Simulation summary

r2SCAN+rVV10 gives CsRbI2 (R-3m) a net magnetic moment per formula unit of 0.00 μB.

DFT (r2SCAN) predicts that Mg2AlCr3S8 (R-3m) has a magnetic moment of 0.00 μB per formula unit.